## Pd₄Fe (I4/m, #87)
DFT-HSE06 results
computed bandgap energy: 0.0 eV

## ZrMgY₂O₆ (P2₁/c, #14), T = 600 K
DFT-r2SCAN results
κL along a in a single 100 nm grain: 1.8 W/mK
intragrain lattice thermal conductivity along b for a grain size of 100 nm: 1.8 W/mK
c-axis κph within one 100 nm crystallite: 1.8 W/mK

## CoLa₂ (C2/m, #12)
r2SCAN+rVV10 results
ratio of absorption cross-section to particle volume for a small sphere suspended in water at wavelengths of 400 to 700 nm: 13 μm²/μm³
ratio of absorption cross-section to particle volume for a small sphere suspended in water at wavelengths of 700 to 1350 nm: 4.4 μm²/μm³

## ZrCu₂Bi₂O₄Se₂ (I4/mmm, #139)
r2SCAN shifted to the HSE06 gap results
computed energy difference ΔE (absorption onset minus band gap): 0.37 eV
direct absorption onset at α = 10 μm⁻¹: 2.19 eV
direct optical absorption coefficient α at λ = 589 nm: 8.1 per μm
ideal solar cell efficiency for a 0.5 μm thick absorber with direct absorption only: 21.4 %

## junction between InAs₀.₅₆₂₅P₀.₄₃₇₅ and Cd₀.₅₆₂₅Mg₀.₄₃₇₅S₀.₀₆₂₅Se₀.₉₃₇₅ grown on InP(110)
HSE06 + SOC results
ΔEv (InAs₀.₅₆₂₅P₀.₄₃₇₅ relative to Cd₀.₅₆₂₅Mg₀.₄₃₇₅S₀.₀₆₂₅Se₀.₉₃₇₅): 1.089 eV
computed energy gap of InAs₀.₅₆₂₅P₀.₄₃₇₅: 0.791 eV
computed energy gap of Cd₀.₅₆₂₅Mg₀.₄₃₇₅S₀.₀₆₂₅Se₀.₉₃₇₅: 2.217 eV

## ZnCu₃F₈ (Cm, #8)
r2SCAN+U results
average net Bader charge per Cu atom: 1.46 e
average net Bader charge per Zn atom: 1.53 e
average net Bader charge per F atom: -0.74 e

## TiZrGe (P4/nmm, #129)
DFT-PBEsol results
atomic volume: 18 A^3/atom

## fluorite-type PtAl2 (Fm-3m)
DFT-PBEsol results
electronic density of states near the Fermi level (within about 0.2 eV): 0.394 states/eV per atom
⟨vF⟩: 9.940 10⁵ m/s

## PrMg₂(110)/Cu₂SiS₃(010) stack
r2SCAN+rVV10 with HSE06 band edges results
remark: this method failed a lab check: a barrier's change between two metals on one substrate; 4f levels left out
electron injection barrier: 1.15 eV
hole injection barrier: 1.36 eV

## cubic Co₃O₄
r2SCAN+U results
magnetic moment per atom: 0.0 μB per atom

## CoCa₃N₃ (Cmcm, #63)
DFT-r2SCAN results
magnetic moment per atom: 0.0 μB per atom

## ZnMg₂P₂ (P3m1, #156), Mg vacancy (V_Mg), 1b site (1/3, 2/3, 0.36)
DFT-HSE06 results
remark: further charges may be stable
charge-state transition level (2+/2-) referenced to the VBM: 0.07 eV
charge-state transition level (2+/2-) under the CBM: 1.58 eV